Simulation summary

formula & symmetry & case & method & remark & result \\
\hline
Y4Rh3Au & P4/mmm, no. 123 & - & r2SCAN & - & crystal density 8.63 g/cm^3 \\
LiLuNiSn & F-43m, no. 216 & -1% biaxial strain in the (001) plane & HSE06 & - & crystal density 9.061 g/cm^3; average nearest-neighbor distance 2.776 angstrom; shortest Sn–X distance (X in the first shell) 2.776 angstrom; largest Sn–ligand distance in the first coordination shell 2.776 angstrom; strain along the (001) plane normal 0.717 % \\
SnO2 glass & - & - & r2SCAN+rVV10 & a learned potential made the glass & volumetric mass density 6.44 g/cm^3 \\
In3Ga3Sb2As2P2 & Cm & - & r2SCAN & - & crystal density 5.264 g/cm^3; average nearest-neighbor distance 2.498 angstrom; lattice parameter a 15.74 angstrom; cell length b 4.211 angstrom; c-axis lattice parameter 9.974 angstrom; lattice angle β of the conventional cell 105.6 ° \\
Cu2AgAl3 & P4/mmm, no. 123 & - & r2SCAN & - & crystal density 6.151 g/cm^3; average nearest-neighbor distance 2.615 angstrom; lattice parameter a 2.810 angstrom; c-axis lattice parameter 10.80 angstrom; ⟨dNN⟩ (Cu site, 8-fold coordination) 2.583 angstrom \\
Hg3Ti6N4 & P6_3/mmc, no. 194 & - & r2SCAN & - & crystal density 9.08 g/cm^3; cohesive energy of the solid 5.02 eV/atom; total density of states (TDOS) at EF 0.293 per eV per atom \\
BiNOF6 & P-1 & no spin & r2SCAN+rVV10 & - & crystal density 4.64 g/cm^3; cohesive energy of the solid 3.31 eV/atom \\
PdIrTeO6 & P-31c, no. 163 & - & r2SCAN & - & crystal density 8.21 g/cm^3 \\